Cd3S2Te (P3m1, No. 156); DFT (r2SCAN); unit cell volume (6 atoms) 170.6 Å³; volume per atom 28.43 Å³
GaAl4N5 (C2/m, No. 12); DFT (PBE); unit cell volume 173.9 Å³; number of formula units Z 2